Ti2Pt3Ni3 (Pmmm, No. 47); PBEsol; volume of the unit cell (Z = 1) 104.8 Å³
SrPtGa3 (Cmcm, No. 63); MACE-MPA-0 (machine-learned potential); unit cell volume 420.1 Å³; number of formula units Z 4
CaLaNiRh (Amm2, No. 38); r2SCAN; volume of the conventional unit cell 181.4 Å³; number of formula units Z 2
barium divanadate (Ba2V2O7) (C2/m, No. 12); r2SCAN; conventional cell volume 403.6 Å³; number of formula units Z 2; volume per atom 18.35 Å³
nickel monoxide (NiO) (Cmcm, No. 63); HSEsol; cell volume (Z = 4) 71.30 Å³
Ti35N36 (P3m1, No. 156); r2SCAN; conventional cell volume 673.1 Å³; number of formula units Z 1; volume per atom 9.480 Å³
layered perovskite Sr2MoO4 (I4/mmm); r2SCAN; unit cell volume (14 atoms) 197.0 Å³
Ce2Co2PbGeH2 (P4mm); SevenNet-l3i5 (machine-learned potential); unit cell volume 129.1 Å³; number of atoms in the cell 8
Cd4TeS3 (P-43m, No. 215); PBEsol; unit cell volume 215.0 Å³; number of formula units Z 1
Ta3Cr (P4/mmm); HSE06; volume of the conventional unit cell (4 atoms) 65.90 Å³
Bi2OF4 (C2/c, No. 15); r2SCAN+rVV10; unit-cell volume 382.8 Å³; number of atoms in the cell 28
LaYLu2O6 (Pm, No. 6); PBEsol; unit-cell volume (Z = 1) 136.3 Å³